Simulation summary

Within r2SCAN + spin-orbit coupling, Cr2Ni5Ir (Pbam, no. 55) is found to have a magnetic hardness parameter κ of 3.05, an upper limit of the energy product of 37 kJ/m³ and a spin magnetization μ₀M of 0.43 T.